DFT results

Zr6Zn23As (zirconium zinc arsenide) (Fm-3m) was studied in r²SCAN, where its field gradient Vzz (Zr) equals 2.53 ×10²¹ V/m², its field gradient's asymmetry (Zr) equals 0.00, its quadrupole coupling size (Zr) equals 10.8 MHz, its highest NQR line (Zr) equals 3.23 MHz and its field gradient Vzz (As) equals 0.00 ×10²¹ V/m².
Within r²SCAN, intermetallic MoIrZn2 (P4mm) is found to have a field gradient Vzz (Mo) of 6.45 ×10²¹ V/m², a field gradient's asymmetry (Mo) of 0.00, a quadrupole coupling size (Mo) of 3.43 MHz and a highest NQR line (Mo) of 1.03 MHz.